{"compound": "PdSrSi", "space_group": "No. 14", "method": "DFT (r2SCAN)", "resistivity times mean free path along worst axis [×10⁻¹⁶ Ω m²]": 46.3}
{"compound": "CuAu5", "space_group": "Amm2", "method": "DFT (r2SCAN)", "resistivity times mean free path along worst axis [×10⁻¹⁶ Ω m²]": 9.92}
{"compound": "Ca3Ba2Si4", "space_group": "No. 12", "method": "DFT (r2SCAN)", "resistivity times mean free path along worst axis [×10⁻¹⁶ Ω m²]": 257, "spin polarisation of current [%]": 5}
{"compound": "AgGa4Al3", "space_group": "C2/m", "method": "DFT (r2SCAN)", "resistivity times mean free path along worst axis [×10⁻¹⁶ Ω m²]": 9.40}
{"compound": "Lu5Si3O", "space_group": "No. 140", "method": "DFT (r2SCAN)", "resistivity times mean free path along worst axis [×10⁻¹⁶ Ω m²]": 48.7, "spin polarisation of current [%]": 26}
{"compound": "GaZn3Cu", "space_group": "No. 63", "method": "DFT (r2SCAN)", "resistivity times mean free path along worst axis [×10⁻¹⁶ Ω m²]": 16.6}
{"compound": "Pd6LiSi4", "space_group": "No. 187", "method": "DFT (r2SCAN)", "resistivity times mean free path along worst axis [×10⁻¹⁶ Ω m²]": 27.9}
{"compound": "Ga2Gd", "space_group": "No. 191", "method": "DFT (r2SCAN)", "resistivity times mean free path along worst axis [×10⁻¹⁶ Ω m²]": 20.5}
{"compound": "Ag5LiCl8", "space_group": "No. 82", "method": "DFT (r2SCAN)", "resistivity times mean free path along worst axis [×10⁻¹⁶ Ω m²]": 82.0}
{"compound": "Os4CaSi2", "space_group": "No. 65", "method": "DFT (r2SCAN)", "resistivity times mean free path along worst axis [×10⁻¹⁶ Ω m²]": 153}
{"compound": "Zn2Co3Ta", "space_group": "No. 65", "method": "DFT (r2SCAN)", "resistivity times mean free path along worst axis [×10⁻¹⁶ Ω m²]": 58.5}
{"compound": "Pt2Rh2Ni5", "space_group": "No. 12", "method": "DFT (r2SCAN)", "resistivity times mean free path along worst axis [×10⁻¹⁶ Ω m²]": 9.89, "spin polarisation of current [%]": 35}
{"compound": "Zn9Zr2La", "space_group": "No. 166", "method": "DFT (r2SCAN)", "resistivity times mean free path along worst axis [×10⁻¹⁶ Ω m²]": 17.5, "spin polarisation of current [%]": -17}
{"compound": "CrHfC", "space_group": "No. 189", "method": "DFT (r2SCAN)", "resistivity times mean free path along worst axis [×10⁻¹⁶ Ω m²]": 61.4, "spin polarisation of current [%]": -34}
{"compound": "Au2AgBa8", "space_group": "No. 12", "method": "DFT (r2SCAN)", "resistivity times mean free path along worst axis [×10⁻¹⁶ Ω m²]": 80.3, "spin polarisation of current [%]": 5}
{"compound": "TmNiSi2", "space_group": "Cmcm", "method": "DFT (r2SCAN)", "resistivity times mean free path along worst axis [×10⁻¹⁶ Ω m²]": 21.1}